Simulation summary

At the r2SCAN meta-GGA level, Li₄CuCl₅ in P3m1 shows a volume of the conventional unit cell (Z = 1) of 174.2 Å³. At the MACE-MPA-0 (machine-learned potential) level, MgSc₂ZrO in P4/mmm shows a volume of the conventional unit cell of 93.11 Å³ and a number of atoms in the cell of 5. According to PET-OMat-S (machine-learned potential), HfZr₄Ag in P4/mmm has a volume of the conventional unit cell (Z = 1) of 132.5 Å³. At the DFT (PBEsol) level, NiAs-type IrSn in P6₃/mmc shows a volume of the conventional unit cell (4 atoms) of 76.87 Å³ and a volume per atom of 19.22 Å³. At the SG4 level, MgPt₆Ag in Fm-3m shows a volume of the conventional unit cell of 483.3 Å³ and a number of formula units Z of 4. According to PET-OMat-S (machine-learned potential), ScInN2 in P4/mmm has a volume of the conventional unit cell of 49.30 Å³ and a number of formula units Z of 1. According to DFT (PBE), Cs₂ZrF₆ in Pn-3m has a volume of the conventional unit cell of 679.5 Å³ and a number of formula units Z of 2. According to r2SCAN meta-GGA, YHf₂Zr₁₀C₈O₈ in R-3m has a volume of the conventional unit cell (hexagonal axes) of 1210 Å³, a number of formula units Z of 3 and a volume per atom of 13.91 Å³. According to DFT (PBEsol), Ta₅Nb₂ in I4/mmm has a volume of the conventional unit cell (14 atoms) of 246.5 Å³ and a volume per atom of 17.61 Å³. According to AM05, Ti₄C₃N in R-3m has a volume of the conventional unit cell (hexagonal axes) of 233.3 Å³ and a number of atoms in the cell of 24. According to MACE-MPA-0 (machine-learned potential), LaPdGe in P6₃/mmc has a volume of the conventional unit cell (Z = 2) of 141.1 Å³. At the r2SCAN meta-GGA level, CsPbIBr2 in Pmn21 shows a volume of the conventional unit cell (Z = 4) of 828.5 Å³ and a volume per atom of 41.43 Å³. According to r2SCAN+U, SrMgMo₃O₈ in P6₃mc has a volume of the conventional unit cell (26 atoms) of 364.3 Å³. According to GFN1-xTB (tight binding), Sn₄Ge₃C in P-43m has a volume of the conventional unit cell (8 atoms) of 192.4 Å³. At the DFT (PBEsol) level, Na2TeF6 in P312 shows a volume of the conventional unit cell (Z = 1) of 138.2 Å³ and a volume per atom of 15.35 Å³. According to r2SCAN+U+rVV10, Mn3(SeO3)4 in P-1 has a volume of the conventional unit cell (38 atoms) of 529.0 Å³ and a volume per atom of 13.92 Å³. According to r2SCAN meta-GGA, Th₃SiN in Pnma has a volume of the conventional unit cell (20 atoms) of 472.0 Å³. At the DFT (PBEsol) level, Hf₂V in P-6m2 shows a volume of the conventional unit cell of 56.13 Å³ and a number of atoms in the cell of 3. According to GFN1-xTB (tight binding), IrRu7 in Fm-3m has a volume of the conventional unit cell of 452.3 Å³ and a number of formula units Z of 4. At the r2SCAN meta-GGA level, NaBaH₃ in Pnma shows a volume of the conventional unit cell of 324.4 Å³, a number of atoms in the cell of 20 and a volume per atom of 16.22 Å³. At the DFT-LDA level, CoNi2Cu3Sn2 in Pm shows a volume of the conventional unit cell (8 atoms) of 101.1 Å³. According to r2SCAN+rVV10, KNaBaO₂ in P-3m1 has a volume of the conventional unit cell (Z = 2) of 188.0 Å³. According to r2SCAN+rVV10, B19 WIr has a volume of the conventional unit cell of 59.52 Å³, a number of atoms in the cell of 4 and a volume per atom of 14.88 Å³. At the OFR2 level, La₂CaAl in P4/mmm shows a volume of the conventional unit cell of 133.9 Å³ and a number of formula units Z of 1. According to r2SCAN meta-GGA, MnAu4In in P4/mmm has a volume of the conventional unit cell of 108.1 Å³ and a number of atoms in the cell of 6. At the r2SCAN+D3(BJ) level, BeZnIBr₃ in P1 shows a volume of the conventional unit cell (Z = 1) of 185.9 Å³. At the rigid-ion Morse (force field) level, ordered Mg₀.₅Zn₀.₅O in P3m1 shows a volume of the conventional unit cell (4 atoms) of 47.37 Å³ and a volume per atom of 11.84 Å³. At the r2SCAN meta-GGA level, MgIr₅In₂B₂ in P4/mbm shows a volume of the conventional unit cell of 275.8 Å³, a number of atoms in the cell of 20 and a volume per atom of 13.79 Å³. At the PBE+U level, Sr2Mg2NiF10 in C2/m shows a volume of the conventional unit cell (Z = 4) of 766.2 Å³. At the r2SCAN+U level, NaUSiO₅ in C2/c shows a volume of the conventional unit cell of 451.5 Å³ and a number of atoms in the cell of 32. According to HSE06 hybrid DFT, ZnAlAsSe in I2₁2₁2₁ has a volume of the conventional unit cell of 369.9 Å³ and a number of formula units Z of 4. At the Tersoff (force field) level, Ge₅Si₉ in C2 shows a volume of the conventional unit cell (28 atoms) of 585.4 Å³.